With r²SCAN, we obtain for KNi4S4 (space group I4/m) a cell volume V of 297.7 Å³ and a number of formula units Z of 2.

With r2SCAN+U, we obtain for Mn2PaF11 (space group C2/c) a unit cell volume of 773.4 Å³ and a number of formula units Z of 4.

Calculations on Cr2N (space group P-31m) with optB86b-vdW yield a unit-cell volume of 85.59 Å³, a number of formula units Z of 3 and a volume per atom of 9.510 Å³.

Calculations on InAl2N3 (space group Cmc21) with LDA yield a unit cell volume (24 atoms) of 277.9 Å³.

Calculations on AgAu2InBi2 (space group P-4m2) with SevenNet-0 (machine-learned potential) yield a cell volume V of 159.7 Å³ and a number of formula units Z of 1.

With PBE+D3(BJ), we obtain for TiSn2S5Se (space group P3m1) a volume of the conventional unit cell (Z = 1) of 193.9 Å³.

Calculations on In4PAs3 (space group P3m1) with PET-OMat-S (machine-learned potential) yield a cell volume V (8 atoms) of 230.8 Å³ and a volume per atom of 28.85 Å³.

Calculations on Ga3PAsSb (space group Imm2) with GGA-PBEsol yield a conventional cell volume (12 atoms) of 283.1 Å³.

With r2SCAN+D3(BJ), we obtain for AgHSe (space group Aem2) a cell volume (Z = 4) of 240.2 Å³ and a volume per atom of 20.02 Å³.

With GGA-PBEsol, we obtain for PdFe8Pt3 (space group P2/m) a conventional cell volume of 152.8 Å³ and a number of atoms in the cell of 12.

Calculations on V6N2O (space group P-31m) with rMS-RPBEl yield a unit cell volume of 95.01 Å³ and a number of formula units Z of 1.

With GGA-PBEsol, we obtain for rhodium a conventional cell volume of 53.97 Å³ and a number of atoms in the cell of 4.

With r2SCAN+D4, we obtain for MoPt2-type VPt2 a conventional cell volume of 86.58 Å³ and a number of atoms in the cell of 6.

Calculations on BaAu5Zn (space group I-4m2) with GGA-PBEsol yield a unit cell volume of 277.4 Å³ and a number of atoms in the cell of 14.

With PET-OMat-S+D3(BJ) (machine-learned potential), we obtain for Ge3Si3N8 (space group C2) a unit cell volume of 293.4 Å³ and a number of formula units Z of 2.

With LDA, we obtain for AgBrCl (space group P21/m) (remark: doubtful: it relaxed to a cell whose proportions differ from the given one's by over 8%) a volume of the unit cell (6 atoms) of 133.7 Å³.